First-principles data

| Formula | Symmetry | Case | Functional | Remark | Result |
|---|---|---|---|---|---|
| cadmium oxyorthosilicate | P4/nmm, no. 129 | substitutional chromium on the cadmium site, 2c lattice site at (0.25, 0.25, 0.46) in reduced coordinates | HSE06 | further charges may be stable | charge-state transition level (3+/2+) referenced to the VBM 0.15 eV; charge-state transition level (3+/2+) under the CBM 2.36 eV; charge-state transition level (2+/+) referenced to the VBM 1.10 eV; charge-state transition level (2+/+) under the CBM 1.41 eV |
| zinc-blende InP | F-43m | P vacancy | r²SCAN | - | charge-state transition level (3+/+) referenced to the VBM -0.04 eV; charge-state transition level (+/-) referenced to the VBM 0.77 eV |